Simulation summary

At the r²SCAN+U level, Cr4F11 (C2/c) shows a total magnetic moment of 0.00 μB/formula unit.

According to DFT-r2SCAN, WTiBaO6 (P6_322) has a magnetic moment per formula unit of 0.00 μB.

According to DFT-PBEsol, PtRu4V5 (P4/mmm) has a net moment per formula unit of 1.43 μB.

At the r²SCAN+U level, Cr2Mo3O12 (chromium molybdate) (R-3c) shows a magnetic moment of 0.00 μB per formula unit.

At the DFT-PBEsol level, CaC7 (Cmmm) shows a total spin moment per formula unit of 0.00 μB.

According to DFT-r2SCAN, RuNb3P6O24 (R3) has a magnetic moment of 1.00 μB per formula unit.

According to LAK, Al2PtTi (Fm-3m) (remark: another spin order may be lower) has a total spin moment of 2.25 μB per formula unit.

According to DFT (LDA), InCo2TiN (P4/mmm) (remark: another spin order may be lower) has a total magnetic moment of 1.91 μB per formula unit.

According to r²SCAN+rVV10, Ru4K3P5 (Cmcm) has a net moment m per formula unit of 0.00 μB.

According to DFT-r2SCAN, Li2CrMoO4 (Pmc21) (remark: the magnetic order is undecided) has a total spin moment of 0.00 μB per formula unit.

According to DFT-r2SCAN, Ir3RuFe (C2/m) has a total magnetic moment of 0.00 μB per formula unit.

According to DFT-r2SCAN, TaRu6Al5 (Cmmm) has a M_tot of 0.00 μB per formula unit.

At the DFT-r2SCAN level, Ca2MoCu (Cmcm) shows a M_tot of 0.00 μB per formula unit.

At the DFT-r2SCAN level, SrO2 (strontium peroxide) (P6_3/mmc) shows a net magnetic moment of 0.00 μB/formula unit.

According to DFT-r2SCAN, Fe3NiN (Pm-3m) has a M_tot of 8.61 μB per formula unit.

According to DFT-PBE, Bi8Mn4Ba3 (P-1) has a magnetic moment of 0.00 μB/formula unit.

According to r²SCAN+rVV10, ZnSnWSe5 (P3m1) has a net moment m per formula unit of 0.00 μB.

According to DFT-PBEsol, PdCo (Pnma) has a total magnetic moment of 2.21 μB per formula unit.

At the DFT-r2SCAN level, Fe4Cu2Cs4O9 (C2) shows a magnetic moment of 0.00 μB/formula unit.

According to DFT-PBEsol, GaRuFe (P1) (remark: another spin order may be lower) has a net moment of 1.98 μB/formula unit.

At the r²SCAN+U level, Li2Cr3RuO8 (P4332) (remark: the magnetic order is undecided) shows a total spin moment of 6.00 μB per formula unit.

According to r²SCAN+rVV10, Al2Cs3H3F6 (P6_3/m) has a magnetic moment of 0.00 μB/formula unit.

According to r²SCAN+rVV10, β-CuRbC2 has a net moment of 0.00 μB/formula unit.

At the DFT-r2SCAN level, La2CeCuS5 (Cmc21) shows a total spin moment per formula unit of 0.94 μB.